Calculated properties

Cu3NaSb5 in P6/mmm by r²SCAN -> highest vibration at Γ, without the longitudinal shift 183 cm⁻¹, lowest optical vibration -83 cm⁻¹
1T-cobalt ditelluride, 2D form, 2-layer slab by vdW-DF-C09 -> cleavage energy 0.94 J/m2
BiBrHgO2 in C2/c by DD-r²SCANH with spin-orbit coupling -> excess of the least direct gap over the band gap by DD-r2SCANH 0.09 eV
Ba2HNbO6Sr in P1 by evGW0 from r²SCAN -> least direct gap by evGW0 5.98 eV
Ti2Ta3Si3 in P63/mcm by PET-OMat, harmonic, on a structure that the potential relaxed and DFT didn't -> lowest optical phonon at Γ (negative if imaginary) by a learned potential 58 cm⁻¹, highest phonon at Γ without the LO shift by a learned potential 457 cm⁻¹, lowest phonon among the waves that double the cell (negative if imaginary) by a learned potential 45 cm⁻¹, most imaginary phonon (negative, or 0 if there is none) by a learned potential 0 cm⁻¹, top of the phonon spectrum by a learned potential 457 cm⁻¹, mean phonon frequency by a learned potential 241 cm⁻¹
B5GeHf3 in P-6m2 by PBE -> density 10.59 g/cm³, energy above competing phases 43 meV/atom, cohesive energy 6.90 eV/atom, states at Fermi level 0.13 per eV per atom
HoLiS2 in R-3m by r²SCAN -> density 4.87 g/cm³, energy above competing phases -59 meV/atom
nitratine (sodium nitrate) in R-3c, at 5 gigapascals by r²SCAN (remark: doubtful) -> mean electron mass 2.75 m_e
PtRu5 in R32 by PBEsol -> density of states within about 0.2 eV of the Fermi level 0.832 states/eV per atom, shear modulus (Hill average) 184.6 GPa, Young's modulus (Hill average) 469.0 GPa, elastic constant C11 609.1 GPa, elastic constant C12 201.2 GPa, elastic constant C13 193.3 GPa
Au2MgS4Si in Pmn21 by LDA -> calculated band gap 1.55 eV
ordered ZnS0.5Se0.5 in P-4m2, biaxially strained by +1.5% in the (001) plane by PBEsol -> lowest optical phonon at the zone centre (negative if imaginary) 78.49 cm⁻¹, mean electronic relative permittivity 6.783, long-wavelength refractive index (mean over directions) 2.604
Al2F9Na3 in R-3m by r²SCAN -> calculated least direct gap 7.60 eV
TiSiC2 in R3m by r²SCAN -> density 3.316 g/cm³, mean distance to the nearest neighbour 1.760 Å, lattice constant a 3.160 Å, lattice constant c 17.37 Å, mean distance from the Ti site to its 3 nearest neighbours 2.010 Å
ClFHK in Ima2 by r²SCAN -> density 2.02 g/cm³, energy above competing phases 22 meV/atom, cohesive energy 3.28 eV/atom
C2HfSi in P-4m2 by PW91 -> lowest optical phonon at the zone centre (negative if imaginary) 216.2 cm⁻¹
BeCdZnTe3 in P3m1 by PBEsol -> elastic Debye temperature 216.2 K